Cd4SeS3 [P-43m] was studied in HSE06 hybrid DFT, where its unit-cell volume equals 211.0 Å³ and its number of atoms in the cell equals 8. SrLiP [P6_3/mmc, hexagonal] was studied in DFT (PBEsol), where its unit-cell volume equals 129.1 Å³ and its number of formula units Z equals 2. Within MS-PBEl, BaWF6 [Fm-3m] is found to have a volume of the unit cell of 776.4 Å³, a number of formula units Z of 4 and a volume per atom of 24.26 Å³. Within r2SCAN meta-GGA, PdBiSr2O6 [P2_1/c, monoclinic] is found to have a unit cell volume of 274.2 Å³, a number of atoms in the cell of 20 and a volume per atom of 13.71 Å³. Within r2SCAN meta-GGA, GaZr3N [Cmcm, orthorhombic] is found to have a cell volume V of 343.2 Å³ and a number of formula units Z of 4. Within DFT (PBEsol), CdCu2SiS4 [Pmn2_1, orthorhombic] is found to have a volume of the unit cell (16 atoms) of 298.4 Å³ and a volume per atom of 18.65 Å³. HfFeLaBaO6 [I-4, tetragonal] was studied in DFT (PBEsol) (remark: not the ground state), where its unit-cell volume equals 261.0 Å³, its number of formula units Z equals 2 and its volume per atom equals 13.05 Å³. Within GFN1-xTB (tight binding), AlGaPAs [Pmm2, orthorhombic] is found to have a unit cell volume of 88.82 Å³ and a number of formula units Z of 1.